Simulation summary

As1 Ca1 P1 Sr1 Zn1 (Cmc21, #36)
functional: DFT (r2SCAN)
vibrational entropy at 50 K: 18.0 J/(mol K)
vibrational entropy at 100 K: 58.5 J/(mol K)
vibrational entropy at 200 K: 125.5 J/(mol K)
vibrational entropy at 298 K: 171.5 J/(mol K)
vibrational entropy at 600 K: 255.5 J/(mol K)
vibrational entropy at 1000 K: 319.0 J/(mol K)

Ca1 Ga2 (P63/mmc, #194)
functional: first-order quasi-harmonic phonons in HSE06 (with r²SCAN's k-mesh correction)
average linear thermal expansion coefficient at room temperature (HSE06): 19.2 10⁻⁶/K
HSE06 Grüneisen parameter γ at room temperature: 1.56
HSE06 thermal pressure coefficient at room temperature: 2.87 MPa/K
B_Reuss at room temperature from HSE06: 47.2 GPa
Cp(300 K) from HSE06: 73.2 J/(mol K)
HSE06 volume at room temperature including vibrational effects: 21.69 Å3/atom

Ba3Mg2Sb4 (C2/m)
functional: r²SCAN+rVV10
constant-volume heat capacity at 50 K: 113.4 J/(mol K)
constant-volume heat capacity at 100 K: 175.5 J/(mol K)
constant-volume heat capacity at 200 K: 208.8 J/(mol K)
constant-volume heat capacity at 298 K: 216.9 J/(mol K)
constant-volume heat capacity at 600 K: 222.3 J/(mol K)
constant-volume heat capacity at 1000 K: 224.1 J/(mol K)

Ag1 F6 Pt1 (P-1, #2)
functional: DFT (r2SCAN)
constant-volume heat capacity at 50 K: 45.6 J/(mol K)
constant-volume heat capacity at 100 K: 89.6 J/(mol K)
constant-volume heat capacity at 200 K: 141.6 J/(mol K)
constant-volume heat capacity at 298 K: 166.4 J/(mol K)
constant-volume heat capacity at 600 K: 189.6 J/(mol K)
constant-volume heat capacity at 1000 K: 196.0 J/(mol K)

NbS (P-6m2)
functional: PBEsol+DMFT
electronic specific heat coefficient: 3.650 mJ/(mol K²)

perite (PbBiO2Cl)
functional: DFT (r2SCAN)
vibrational entropy at 50 K: 26.5 J/(mol K)
vibrational entropy at 100 K: 67.0 J/(mol K)
vibrational entropy at 200 K: 126.5 J/(mol K)
vibrational entropy at 298 K: 169.0 J/(mol K)
vibrational entropy at 600 K: 250.5 J/(mol K)
vibrational entropy at 1000 K: 313.0 J/(mol K)

Cs1 Fr2 H3 (P-3m1, #164)
functional: r²SCAN, harmonic
r²SCAN-calculated S_vib at 298 K: 235.2 J/(mol K)
largest vibrational wavenumber at the Brillouin-zone centre (r2SCAN, LO shift omitted): 693 cm-1
phonon ω_min (r2SCAN, negative if imaginary, else 0): 0 cm-1
lowest Γ-point optical phonon frequency (r2SCAN, negative if imaginary): 26 cm-1
average phonon frequency (r2SCAN): 269 cm-1
r2SCAN zero-point vibrational energy: 50.0 meV per atom

Ca2 Ga1 Ir2 Mg3 (Cm, #8)
functional: DFT (r2SCAN)
energy above the convex hull: 37 meV per atom
crystal binding energy relative to isolated atoms: 3.75 eV per atom
electronic DOS g(EF): 0.50 per eV per atom
unenhanced Sommerfeld coefficient γ: 9.36 mJ/(mol K²)
ρ: 5.91 g cm⁻³
energy of formation including the spin-orbit interaction: -0.433 eV per atom

As1 Cr1 La1 O1 (P4/nmm, #129)
functional: DFT (r2SCAN)
vibrational entropy at 50 K: 12.4 J/(mol K)
vibrational entropy at 100 K: 40.0 J/(mol K)
vibrational entropy at 200 K: 87.6 J/(mol K)
vibrational entropy at 298 K: 122.0 J/(mol K)
vibrational entropy at 600 K: 188.0 J/(mol K)
vibrational entropy at 1000 K: 238.0 J/(mol K)

BaTe2F10 (C2/c)
functional: r²SCAN+rVV10
vibrational entropy at 50 K: 46 J/(mol K)
vibrational entropy at 100 K: 126 J/(mol K)
vibrational entropy at 200 K: 263 J/(mol K)
vibrational entropy at 298 K: 365 J/(mol K)
vibrational entropy at 600 K: 573 J/(mol K)
vibrational entropy at 1000 K: 734 J/(mol K)

Ir1 Ni3 Y2 (R-3m, #166)
functional: PBEsol+DMFT
electronic specific heat coefficient: 21.474 mJ/(mol K²)

S6 V5 (P-31c, #163)
functional: DFT (r2SCAN)
energy above the convex hull: 0.0 meV per atom
crystal binding energy relative to isolated atoms: 5.05 eV per atom
electronic DOS g(EF): 0.20 per eV per atom
unenhanced Sommerfeld coefficient γ: 5.3 mJ/(mol K²)
ρ: 4.13 g cm⁻³

a-GeTe (atomic ratio Ge:Te = 28:72)
functional: r²SCAN+rVV10
remark: a learned potential made the glass
vibrational entropy at room temperature: 5.77 k_B per atom
zero-point vibrational energy: 19.6 meV per atom

amorphous Ni60B25Fe15
functional: DFT (r2SCAN)
remark: a learned potential made the glass
vibrational entropy at room temperature: 2.98 k_B per atom
zero-point vibrational energy: 49.8 meV per atom

Ag1 C1 Ru1 Sc2 (P4/mmm, #123)
functional: PBEsol+DMFT
electronic specific heat coefficient: 8.170 mJ/(mol K²)

Fe2 Ni1 Pd1 (P4/mmm, #123)
functional: DFT (r2SCAN)
energy above the convex hull: 28 meV per atom
crystal binding energy relative to isolated atoms: 4.61 eV per atom
electronic DOS g(EF): 0.62 per eV per atom
unenhanced Sommerfeld coefficient γ: 5.88 mJ/(mol K²)
ρ: 9.22 g cm⁻³

amorphous Hf70Zr20Al10 oxide
functional: r²SCAN+rVV10
remark: a learned potential made the glass
vibrational entropy at room temperature: 2.32 k_B per atom
zero-point vibrational energy: 69.8 meV per atom

Ca2 Mg1 Sn1 (Fm-3m, #225)
functional: DFT (r2SCAN)
energy above the convex hull: 106 meV per atom
crystal binding energy relative to isolated atoms: 2.76 eV per atom
electronic DOS g(EF): 0.36 per eV per atom
unenhanced Sommerfeld coefficient γ: 3.40 mJ/(mol K²)
ρ: 3.26 g cm⁻³
energy of formation including the spin-orbit interaction: -0.472 eV per atom

Sr3Mn2UO9 (P-3m1)
functional: r²SCAN+U
energy above the convex hull: 30 meV per atom
electronic DOS g(EF): 0.017 per eV per atom
unenhanced Sommerfeld coefficient γ: 0.6 mJ/(mol K²)
ρ: 6.32 g cm⁻³
D(EF) with spin-orbit interaction: 0.017 per eV per atom

SrW2Si2C (P4/mmm)
functional: DFT (r2SCAN)
energy above the convex hull: 91 meV per atom
crystal binding energy relative to isolated atoms: 6.01 eV per atom
electronic DOS g(EF): 0.44 per eV per atom
unenhanced Sommerfeld coefficient γ: 6.30 mJ/(mol K²)
ρ: 8.77 g cm⁻³
energy of formation including the spin-orbit interaction: -0.219 eV per atom

Ba1 Ca3 Se4 (P63/mmc, #194)
functional: r²SCAN+rVV10
constant-volume heat capacity at 50 K: 69.6 J/(mol K)
constant-volume heat capacity at 100 K: 142.4 J/(mol K)
constant-volume heat capacity at 200 K: 182.4 J/(mol K)
constant-volume heat capacity at 298 K: 191.2 J/(mol K)
constant-volume heat capacity at 600 K: 197.6 J/(mol K)
constant-volume heat capacity at 1000 K: 198.4 J/(mol K)

B4 C4 Nb7 (Immm, #71)
functional: DFT (r2SCAN)
energy above the convex hull: 0.0 meV per atom
crystal binding energy relative to isolated atoms: 7.44 eV per atom
electronic DOS g(EF): 0.19 per eV per atom
unenhanced Sommerfeld coefficient γ: 6.9 mJ/(mol K²)
ρ: 7.51 g cm⁻³

Al1 Au1 S2 (P63/mmc, #194)
functional: DFT (r2SCAN)
vibrational entropy at 50 K: 18.4 J/(mol K)
vibrational entropy at 100 K: 41.6 J/(mol K)
vibrational entropy at 200 K: 83.6 J/(mol K)
vibrational entropy at 298 K: 116.0 J/(mol K)
vibrational entropy at 600 K: 180.8 J/(mol K)
vibrational entropy at 1000 K: 230.8 J/(mol K)

Fe1 Ga2 Mn1 Pt2 Ti2 (P-4m2, #115)
functional: DFT (r2SCAN)
energy above the convex hull: 88 meV per atom
crystal binding energy relative to isolated atoms: 4.90 eV per atom
electronic DOS g(EF): 0.60 per eV per atom
unenhanced Sommerfeld coefficient γ: 11.44 mJ/(mol K²)
ρ: 10.58 g cm⁻³
energy of formation including the spin-orbit interaction: -0.606 eV per atom